monoclinic Co6PtPd intermetallic [Cm] / PBEsol+DMFT / γ: 144.40 mJ/(mol K²)
Mo2GaC [P63/mmc], on the lattice of Hf2GaC / PBEsol+DMFT / γ: 8.664 mJ/(mol K²)
trigonal TiZrSe3Te [P3m1] / PBEsol+DMFT / γ: 3.102 mJ/(mol K²)
rhombohedral PtCo3Ni intermetallic [R3m], uniaxial strain ε = +0.75% along [010] / PBEsol+DMFT / γ: 70.70 mJ/(mol K²)